1. tetragonal Ag$_2$KSbS$_4$ in I$\bar{4}$2m, geometry: r2SCAN-rVV10: B3LYP calculated bandgap 1.55 eV
2. monoclinic Au$_3$Cu$_3$Pt$_2$ in Pm, Pm site ordering, fraction of unlike pairs = 43%: EAM (force field) Debye temperature Θ$_D$ from the average sound velocity 215.4 K
3. tetragonal AlIn$_4$CuTe$_8$ in P$\bar{4}$2m: mBEEF (remark: doubtful) average electron effective mass 0.13 m₀
4. monoclinic AlAu$_3$La$_3$ in C2/m: r2SCAN meta-GGA D(E$_F$) 0.83 per eV per atom
5. monoclinic SrTeF$_6$ in C2/m: SG4 calculated minimum vertical band gap 4.436 eV
6. rhombohedral VAg$_7$F$_{12}$ in R$\bar{3}$: r2SCAN meta-GGA bulk modulus K 42 GPa
7. ZnSe, In hopping between interstitial positions, singly positive: RPA+ on HSE06's orbitals (remark: this method missed its lab check) migration energy for three-dimensional diffusion 0.22 eV
8. monoclinic Zn$_2$Au$_8$Ge in Cm: r2SCAN meta-GGA D(E$_F$) 0.25 per eV per atom
9. cubic Mg$_2$Si(111) grown on cubic AlP(110): r2SCAN+rVV10 work of separation 0.86 J m-2, shortest nearest-neighbour distance across the interface 2.44 Å, interface dipole Δ -1.69 eV
10. Nb3V2Mo3 in Immm: r2SCAN meta-GGA rigidity modulus 75.0 GPa, Young's modulus of elasticity 201 GPa, transverse contraction ratio 0.34, D$_{calc}$ 8.74 g/cc, hydrostatic bulk modulus 212 GPa, elastic anisotropy (universal index) 0.66
11. rhombohedral In$_2$Ni$_9$Y in R$\bar{3}$m: r2SCAN meta-GGA E$_f$ -0.19 eV/atom
12. tetragonal Ga$_2$In$_6$Sr in P4/mmm: r2SCAN meta-GGA calculated bandgap 0.00 eV
13. monoclinic Cd$_2$HgS$_3$ in Cc, absolute temperature 300 K: r2SCAN+rVV10 phonon thermal conductivity (κ$_{ph}$) 0.94 W/mK, κ$_L$ (isotopically pure) 0.95 W/mK, κ$_{lat}$ (grain size 100 nm) 0.78 W/mK, lattice contribution to the thermal diffusivity 0.61 mm²/s, isochoric heat capacity per unit volume 1.53 MJ/(m³ K), heat-capacity-weighted phonon–phonon linewidth in per cent of frequency 3.6
14. RbLi2AsS4 in I-42m, No. 121: r2SCAN meta-GGA average electron effective mass 0.68 m₀
15. VTi2S2Se4 in P3m1: rev-vdW-DF2 V/N 20.6 Å3/atom
16. B20 CoSi: r2SCAN meta-GGA D$_{calc}$ 6.88 g/cc, formation energy ΔE$_{cp}$ relative to the most competing phases -104 meV/atom, cohesion energy 5.16 eV/atom, density of states at the Fermi energy 0.14 per eV per atom; vs experiment: density = 6.5 g/cm³ (B20)
17. monoclinic Pd$_4$RhMo in P2/m: r2SCAN meta-GGA ρ × λ (worst axis) 15.7 ×10⁻¹⁶ Ω m², transport spin polarization 3 %
18. monoclinic Co$_2$Se$_3$ in P2$_1$/m, +0.5% uniaxial deformation along [001]: r2SCAN meta-GGA density of states N(E) averaged over approximately E$_F$ ± 0.2 eV 0.357 states/eV per atom
19. YMnCrO6 (yttrium manganese chromium oxide) in P-31c, No. 163: r2SCAN+U valence-band effective DOS at 300 K 6.5e+20 cm⁻³, energy offset ΔE to the next same-spin valence band 0.00 eV, energy separation between the spin-up and spin-down valence-band maxima 0.87 eV
20. cubic HfRhBa$_2$O$_6$ in Fm$\bar{3}$m: r2SCAN meta-GGA bulk modulus K 174 GPa
21. monoclinic InPt$_2$Pd$_3$ in P2$_1$/m: r2SCAN meta-GGA V/N 15.7 Å3/atom
22. rhombohedral Al$_6$Ti$_7$ in R$\bar{3}$m: r2SCAN meta-GGA magnetic moment 0.03 Bohr magnetons per atom
23. Lu2Al2GaN5 in R-3m, -1.2% uniaxial strain along [1-100]: HSE06 hybrid DFT calculated minimum vertical band gap 3.094 eV
24. cubic AlRuSr$_2$Se$_6$ in Fm$\bar{3}$m: MACE-MPA-0 (machine-learned potential) E$_f$ -0.77 eV/atom
25. double perovskite UCoSr$_2$O$_6$, absolute temperature 600 K: r2SCAN+U phonon thermal conductivity (κ$_{ph}$) 1.9 W/mK, κ$_L$ (isotopically pure) 1.9 W/mK, κ$_{lat}$ (grain size 100 nm) 1.7 W/mK, lattice contribution to the thermal diffusivity 0.67 mm²/s, isochoric heat capacity per unit volume 2.85 MJ/(m³ K), heat-capacity-weighted phonon–phonon linewidth in per cent of frequency 7.3
26. W2Te5Se in P1: r2SCAN meta-GGA density of states N(E) averaged over approximately E$_F$ ± 0.4 eV 0.380 states/eV per atom
27. hexagonal NiRu$_5$ in P$\bar{6}$m2, at p = 5 GPa: HSEsol density of states N(E) averaged over approximately E$_F$ ± 0.2 eV 0.648 states/eV per atom
28. double perovskite OsLuBa$_2$O$_6$: r2SCAN shifted to the HSE06 gap refractive index in the long-wavelength limit 2.24, high-frequency dielectric constant 5.01, refractive index n (λ = 589 nm) 2.40, direct absorption edge (α = 1 μm⁻¹) 2.79 eV, calculated absorption onset relative to the band gap 0.89 eV, direct absorption edge (α = 10 μm⁻¹) 2.88 eV
29. (101)-oriented tetragonal Au$_2$BaO$_4$ surface in I4$_1$/a, top layer a half layer of Au, then Ba, from the bulk band edges: r2SCAN meta-GGA E$_{vac}$ − E$_{VBM}$ 4.51 eV
30. V4CH3 in R-3m: r2SCAN meta-GGA interband ε$_2$ at 3 eV 18, interband ε$_2$ at 5 eV 7.1
31. tetragonal ordered HgS$_{0.75}$Se$_{0.25}$ in I4/mmm, using the Cd$_4$S$_3$Se cell parameters: r2SCAN meta-GGA lowest Γ-point phonon frequency excluding acoustic modes (imaginary reported as negative) 41.65 cm^-1
32. monoclinic TlCs$_2$TeSe in P2$_1$/m: r2SCAN+rVV10 absorption cross section per unit volume of a small sphere in water from 400 to 700 nm 8.4 μm²/μm³, absorption cross section per unit volume of a small sphere in water from 700 to 1350 nm 12 μm²/μm³